LaRhIrGa2 [I-4m2]
functional: r2SCAN meta-GGA
colour CIELAB (L*): 78
colour CIELAB (a*): 0.00
colour CIELAB (b*): 4
colour CIELAB (C*): 4

R-3m Bi2Se3(0001) on P-3m1 HfSe2(0001)
functional: r2SCAN+rVV10
work of separation: 0.23 J/m²
shortest distance across: 3.51 Å
interface dipole: 0.01 eV

Ni3GeTe2, free-standing 2D crystal, bilayer, parallel stacking, Te over Ge
functional: HSE06+D3(BJ)
density of states within about 0.2 eV of the Fermi level: 0.373 states/eV per atom

NbPd2Ge3 [Pmc2_1, no. 26]
functional: r2SCAN meta-GGA
states at the Fermi level per eV per atom of its element (Nb 4d): 0.86
states at the Fermi level per eV per atom of its element (Pd 4d): 0.17
states at the Fermi level per eV per atom of its element (Ge 4s): 0.028
states at the Fermi level per eV per atom of its element (Ge 4p): 0.25